First-principles data

Crystal; Symmetry; Theory; Result
orthorhombic hafnium titanium chromium germanide HfTi2Cr3Ge3; Amm2, No. 38; PBEsol; net moment per formula unit 3.62 μB
cubic Cd4OS3; P-43m, No. 215; r²SCAN; total magnetic moment per formula unit 0.00 Bohr magnetons